Calculated properties

Q: What does r2SCAN give for hexagonal Nb₃Mn₃BeSi₂ (P-62m)?
A: The unit cell volume is 127.6 Å³, the number of atoms in the cell is 9 and the volume per atom is 14.18 Å³.